- M'-O4TaY, biaxially strained by -1% in the (100) plane: DFT-PBEsol ΔE vs. the undeformed cell 2.138 meV/atom, average in-plane stress (tensile positive) -2.874 GPa
- B11 TiAg [P4/nmm], -1.6% uniaxial strain along [110]: PET-OMAD-S (machine-learned potential) ΔE vs. the undeformed cell 0.267 meV/atom, uniaxial normal stress (compression negative) -0.318 GPa
- Al5Mn [P-62m], (0001)-plane biaxial strain: +1.5%, cell clamped out of plane: vdW-DF3-opt1 ΔE vs. the undeformed cell 5.791 meV/atom, average in-plane stress (tensile positive) 4.134 GPa
- 10H-SZn, biaxially strained by -0.8% in the (0001) plane: Stillinger-Weber (force field) ΔE vs. the undeformed cell 0.882 meV/atom, average in-plane stress (tensile positive) -0.937 GPa
- AgCuIn2Te4 [I-42m], biaxially strained by -2% in the (001) plane: DFT (LDA) ΔE vs. the undeformed cell 4.136 meV/atom, average in-plane stress (tensile positive) -1.106 GPa
- AsGa6N2P3 [P3m1], under +1.5% shear between [1-100] and [0001]: optPBE-vdW ΔE vs. the undeformed cell 0.563 meV/atom, shear stress σs 0.652 GPa
- CaH2 [Fm-3m], -1% biaxial strain in the (001) plane: PET-MAD-S 1.6 (machine-learned potential) ΔE vs. the undeformed cell 0.840 meV/atom, average in-plane stress (tensile positive) -1.016 GPa
- InO4V [I41/a], under +4.5% shear between [100] and [001]: DFT-r2SCAN ΔE vs. the undeformed cell 2.360 meV/atom, shear stress σs 1.503 GPa
- InN4Sc3 [P4/mmm], +1% uniaxial deformation along [001]: DFT (LDA) ΔE vs. the undeformed cell 1.077 meV/atom, uniaxial normal stress (compression negative) 3.080 GPa
- alpha-cristobalite SiO2 [P41212], +1% biaxial strain in the (001) plane: non-SCC DFTB (tight binding) ΔE vs. the undeformed cell 0.591 meV/atom, average in-plane stress (tensile positive) 0.690 GPa
- Al4As3Sb [R3m], ε = +2% along [0001], all other strain components zero: GFN1-xTB (tight binding) ΔE vs. the undeformed cell 3.193 meV/atom, uniaxial normal stress (compression negative) 2.221 GPa
- Bi2GeSnTe5 [R3m], +2.4% uniaxial deformation along [1-100]: rVV10 ΔE vs. the undeformed cell 2.648 meV/atom, uniaxial normal stress (compression negative) 1.012 GPa
- Ge4P4Ru [P1], biaxially strained by -1.5% in the (001) plane: DFT-PBEsol ΔE vs. the undeformed cell 5.676 meV/atom, average in-plane stress (tensile positive) -3.443 GPa
- Sn4Ge7Si [P3m1], -3% biaxial strain in the (0001) plane: DFT-HSE06 (remark: doubtful) ΔE vs. the undeformed cell 20.23 meV/atom
- CrC [Fm-3m], +1.6% biaxial strain in the (110) plane, other dimensions held: PET-OMat-S (machine-learned potential) ΔE vs. the undeformed cell 9.004 meV/atom, average in-plane stress (tensile positive) 9.872 GPa
- Co2IrW [Cmcm], biaxially strained by +1.6% in the (010) plane: PET-OMat-S (machine-learned potential) ΔE vs. the undeformed cell 10.84 meV/atom, average in-plane stress (tensile positive) 8.266 GPa
- SSe2TeZn4 [I-42m], -2% uniaxial deformation along [001]: PET-OMAD-S (machine-learned potential) ΔE vs. the undeformed cell 1.220 meV/atom, uniaxial normal stress (compression negative) -0.835 GPa
- Ba2PbTe3 [P-3m1], -2% biaxial strain in the (0001) plane: PET-MAD-S 1.6 (machine-learned potential) ΔE vs. the undeformed cell 4.912 meV/atom, average in-plane stress (tensile positive) -0.975 GPa
- H3Np [P-3m1], biaxially strained by +2.4% in the (0001) plane: DFT-PBEsol (remark: doubtful) ΔE vs. the undeformed cell 7.018 meV/atom
- BaZnO2 [P3121], -2.4% uniaxial strain along [0001]: MACE-MPA-0+D3(BJ) (machine-learned potential) ΔE vs. the undeformed cell 2.577 meV/atom, uniaxial normal stress (compression negative) -2.014 GPa
- Cs3MoNaO8W [P3m1], (0001)-plane biaxial strain: +1%, cell clamped out of plane: DFT-PBEsol ΔE vs. the undeformed cell 0.776 meV/atom, average in-plane stress (tensile positive) 0.606 GPa
- GaS [Pnnm], -1% uniaxial deformation along [100]: SevenNet-l3i5 (machine-learned potential) ΔE vs. the undeformed cell 0.107 meV/atom, uniaxial normal stress (compression negative) -0.167 GPa
- CaFe2O4-type In2O4Sr, biaxially strained by +1.6% in the (001) plane: DFT-r2SCAN ΔE vs. the undeformed cell 5.237 meV/atom, average in-plane stress (tensile positive) 3.850 GPa
- Ba2PbF6 [Immm], +1.6% biaxial strain in the (010) plane, other dimensions held: optB88-vdW ΔE vs. the undeformed cell 4.851 meV/atom, average in-plane stress (tensile positive) 2.511 GPa